Computed values

Sr2MgCu4Sn3 (space group P-4m2) | r²SCAN | volume per atom: 21.8 Å³/atom